Within DFT-LDA, MnSe (space group P63/mmc) (remark: not the ground state) is found to have a magnetic moment per atom of 1.77 μB/atom.

Within r2SCAN+U, Ta6Mn2Zn3O20 (space group P1) is found to have a magnetic moment per atom of 0.00 μB/atom.

Within DFT (PBEsol), Ti5Ga4 (space group P63/mcm) is found to have a magnetic moment per atom of 0.00 μB/atom.

Within DFT (PBEsol), RhCo5 (space group Cm) is found to have a magnetic moment per atom of 1.45 μB/atom.

Within DFT (r2SCAN), Fe6Zn2Ga (space group C2/m) is found to have a magnetic moment per atom of 1.68 μB/atom.

Sn2RuSc3Y2 (space group P4/mmm) was studied in DFT (r2SCAN) (remark: the magnetic order is undecided), where its magnetic moment per atom equals 0.00 μB/atom.

CaCoAgSi2 (space group I-4m2) (on the lattice of CaCoCuSi2) was studied in DFT (r2SCAN), where its magnetic moment per atom equals 0.26 μB/atom.

PtCr2WC (space group P4/mmm) was studied in HISS, where its magnetic moment per atom equals 0.00 μB/atom.

Within DFT (r2SCAN), Sc2CrGaC (space group P4/mmm) is found to have a magnetic moment per atom of 0.00 μB/atom.

MgFe2O5 (space group Cmcm) was studied in r2SCAN+U, where its magnetic moment per atom equals 0.00 μB/atom.

K2Cu2S3O12 (space group P212121) was studied in r2SCAN+U, where its magnetic moment per atom equals 0.00 μB/atom.

MnZrSi (space group Pnma) was studied in r2SCAN+rVV10, where its magnetic moment per atom equals 0.00 μB/atom.

PuRbF5 (space group C2/c) was studied in DFT (r2SCAN), where its magnetic moment per atom equals 0.57 μB/atom.

Within DFT (r2SCAN), ZnPbBP2O9 (space group P-1) is found to have a magnetic moment per atom of 0.07 μB/atom.

ZnMn3Nb3Si2 (space group P-62m) was studied in DFT (r2SCAN), where its magnetic moment per atom equals 0.93 μB/atom.

the (100) RuRb2Cl5Br surface (space group I4mm) (slab thickness = 7.0 Å) was studied in DFT (r2SCAN), where its magnetic moment per atom equals 0.22 μB/atom.